| formula | space group | method | result |
|---|---|---|---|
| rhombohedral Ba<sub>6</sub>PtCuAu<sub>2</sub> | R3 | r²SCAN | per-atom electron population of the occupied Au(5d) states 9.9; band center ε_5d − E<sub>F</sub> of occupied Au states -4.76 eV |
| C6H4Cl2N2Ni | Pnma | r2SCAN+rVV10 | ΔE<sub>hull</sub> 256 meV/atom; atomization energy per atom 5.00 eV/atom; ρ 2.03 g/cc |
| Al4P3As | P3m1 | rev-vdW-DF2 | lowest q = 0 optical phonon frequency ν<sub>opt</sub> (minus sign if imaginary) 68.68 1/cm |
| monoclinic Ag<sub>4</sub>Cd<sub>2</sub>Si<sub>2</sub>SeS<sub>7</sub> | Pm | PET-OMat-S (machine-learned potential) | modulus of rigidity (Hill average) 16.55 GPa; VRH-averaged elastic modulus E 44.98 GPa; maximum phonon frequency at Γ (simulation cell) 486.5 1/cm; ΔH<sub>mix</sub> relative to Ag<sub>2</sub>CdSiS<sub>4</sub> (Pmn21) and Ag<sub>2</sub>CdSiSe<sub>4</sub> (Pmn21) 3.578 meV/atom; Poisson's ratio (Voigt–Reuss–Hill average) 0.359; speed of sound (longitudinal, polycrystalline) 4.074 km s⁻¹ |